Computed values

Calculations on TiBr2Cl in Amm2, No. 38 with rev-vdW-DF2 yield a cell volume of 430.3 Å³, a number of atoms in the cell of 16 and a volume per atom of 26.90 Å³.

Calculations on CsCl-type RuGa with r2SCANh yield a unit cell volume (Z = 1) of 26.74 Å³ and a volume per atom of 13.37 Å³.

With r2SCAN, we obtain for MgScCuZn in F-43m, No. 216 a unit cell volume (Z = 4) of 266.7 Å³.

Calculations on BaPbTi2O6 in Fm-3m, No. 225 with r2SCAN yield a cell volume V of 498.6 Å³ and a number of atoms in the cell of 40.

With SevenNet-l3i5 (machine-learned potential), we obtain for ZrSi2O6 in C222, No. 21 a unit cell volume (18 atoms) of 316.4 Å³.

Calculations on Mg3BN3 in Cmcm, No. 63 with r2SCAN yield a unit cell volume of 281.1 Å³ and a number of formula units Z of 4.

Calculations on LiMg4RhF12 in Cmm2, No. 35 with r2SCAN yield a unit cell volume of 787.0 Å³ and a number of atoms in the cell of 72.

With MACE-MPA-0 (machine-learned potential), we obtain for CuV2O6 in P-1, No. 2 a cell volume of 121.6 Å³, a number of formula units Z of 1 and a volume per atom of 13.51 Å³.

With MACE-MPA-0 (machine-learned potential), we obtain for HgMg3S2Se2 in Amm2, No. 38 a unit cell volume of 419.6 Å³, a number of formula units Z of 2 and a volume per atom of 26.23 Å³.

With r2SCAN, we obtain for Ta2WCAs in Cmcm, No. 63 a conventional cell volume of 288.2 Å³ and a number of formula units Z of 4.

Calculations on Ta2Ru2PtCo3 in C2/m, No. 12 with PET-OMat-S (machine-learned potential) yield a volume of the conventional unit cell (16 atoms) of 220.1 Å³.

With HSE06+D3, we obtain for Ag2Al2Te3Se in C2, No. 5 a conventional cell volume of 443.8 Å³, a number of formula units Z of 2 and a volume per atom of 27.74 Å³.

With r2SCAN+rVV10, we obtain for Ag2HgSiTe3Se in Cm a unit cell volume of 468.6 Å³ and a number of atoms in the cell of 16.

With r2SCAN+rVV10, we obtain for Tl2ScInS4 in P-3m1, No. 164 a unit cell volume (8 atoms) of 186.1 Å³ and a volume per atom of 23.26 Å³.

With r2SCAN, we obtain for Ba2SrSnO in P4/mmm a volume of the unit cell of 155.1 Å³ and a number of formula units Z of 1.

Calculations on MgNbTeO6 in P-31c, No. 163 with r2SCAN yield a unit cell volume (Z = 2) of 215.1 Å³.

With r2SCAN, we obtain for Co3Cu in P4/mmm, No. 123 a unit cell volume (Z = 1) of 44.06 Å³.

With PBE, we obtain for zinc-blende ZnSe in F-43m a unit cell volume of 188.9 Å³, a number of formula units Z of 4 and a volume per atom of 23.61 Å³.

With r2SCANh, we obtain for Be11CrSe12 in Fdd2 a unit cell volume (Z = 8) of 3750 Å³.

With r2SCAN, we obtain for Zr2GeP3 in P-4m2, No. 115 a unit cell volume of 104.3 Å³ and a number of formula units Z of 1.

Calculations on Pd2Au6Al in C2/m with PBEsol yield a cell volume V (18 atoms) of 289.9 Å³.

Calculations on AgCuF6 in P312, No. 149 with AM05+U (remark: doubtful: the cell isn't fully relaxed) yield a conventional cell volume of 96.23 Å³ and a number of formula units Z of 1.

With r2SCAN, we obtain for Rb2AuAgSe2 in C2/m a unit cell volume of 433.8 Å³ and a number of atoms in the cell of 12.

With LDA, we obtain for Ag3SbTe4 in C2/m, No. 12 a volume of the conventional unit cell (16 atoms) of 402.5 Å³.

Calculations on InS in P-6m2, No. 187 with PET-MAD-S 1.6+D3(BJ) (machine-learned potential) yield a unit cell volume of 209.6 Å³, a number of atoms in the cell of 8 and a volume per atom of 26.21 Å³.

With rev-vdW-DF2, we obtain for TaPtSe5 in Cmcm, No. 63 a cell volume of 636.1 Å³ and a number of formula units Z of 4.

With PET-OMat-S (machine-learned potential), we obtain for Be4FeSn in F-43m, No. 216 a cell volume (24 atoms) of 241.7 Å³.

Calculations on Y4Pt3Zn in Imm2, No. 44 with r2SCAN yield a unit cell volume (Z = 2) of 361.8 Å³.

With PET-OMat-S (machine-learned potential), we obtain for CoPtCuAl3 in Cmmm, No. 65 a unit-cell volume of 635.1 Å³, a number of formula units Z of 8 and a volume per atom of 13.23 Å³.

Calculations on KHf20HTe8 in P1, No. 1 with r2SCAN+rVV10 yield a volume of the conventional unit cell (30 atoms) of 733.8 Å³ and a volume per atom of 24.46 Å³.

With vdW-DF2, we obtain for rock-salt CoO in Fm-3m a cell volume (8 atoms) of 82.80 Å³.

Calculations on PbZn3Te4 in P3m1, No. 156 with SevenNet-l3i5+D3(BJ) (machine-learned potential) yield a conventional cell volume of 254.9 Å³ and a number of formula units Z of 1.